| compound | symmetry | theory | result |
|---|---|---|---|
| In4As3P | Pmm2 | r2SCAN+rVV10 and r2SCAN | elastic constant (C44) 40.0 GPa; elastic constant (C55) 40.0 GPa; elastic constant (C66) 19.2 GPa |
| ZrPdZn4 | P6/mmm | r²SCAN | elastic constant (C11) 225 GPa; elastic constant (C12) 81.2 GPa; elastic constant (C13) 82.7 GPa; elastic constant (C33) 190 GPa; elastic constant (C44) 42.0 GPa |
| triclinic PbK2O2 | P-1 | r²SCAN | elastic constant (C24) -1.7 GPa; elastic constant (C25) 0.2 GPa; elastic constant (C26) -1.0 GPa; elastic constant (C34) 3.0 GPa; elastic constant (C35) 0.9 GPa; elastic constant (C36) -0.5 GPa |
| monoclinic AuBa2As2 | C2/m | r2SCAN+rVV10 | elastic constant (C44) 32.3 GPa; elastic constant (C55) 34.9 GPa; elastic constant (C66) 20.0 GPa; elastic constant (C15) -9.2 GPa; elastic constant (C25) -1.2 GPa; elastic constant (C35) 0.0 GPa |